compound & space group & theory & unit-cell volume (4 atoms) [Å³] & volume per atom [Å³] \\
\hline
AlNiRhMn & Pmmm & PET-OMat-S (machine-learned potential) & 52.20 & 13.05 \\